Calculated properties

Crystal	Theory	Unit cell volume (Z = 8) [Å³]
8H-silicon carbide	PBEsol	165.3